Calculated properties

r²SCAN+U, quasi-harmonic to first order, at constant pressure, with the electrons' part, if any gives NiHfCl6 (R-3) a heat capacity at constant pressure at 300 K by r2SCAN+U of 190.4 J/(mol K).
r²SCAN+U, quasi-harmonic to first order, at constant pressure predicts that rhombohedral FeAl<sub>3</sub>O<sub>6</sub> (R3, #146) has a heat capacity at constant pressure at 300 K by r2SCAN+U of 170 J/(mol K).